[PBEsol+D3(BJ)] BiSb₂GaTe₆ (Cm), 2D sheet, 2 monolayers: surface electron affinity χ = 4.4 eV
[DFT (r2SCAN)] hafnium disulphide (HfS₂) (P2₁/m), (1 0 0)-oriented surface, terminated by 2 S, with Hf beneath, from the bulk band edges: surface electron affinity χ = 4.7 eV
[DFT (r2SCAN)] TbOCl (P4/nmm), (001) surface, ending in Cl over Tb, from the bulk band edges (remark: 4f levels left out): surface electron affinity χ = 2.2 eV
[r2SCAN+rVV10] K₃BP₂(1 1 -1) surface (C2/c), K-terminated, with P beneath, from the bulk band edges: surface electron affinity χ = 1.2 eV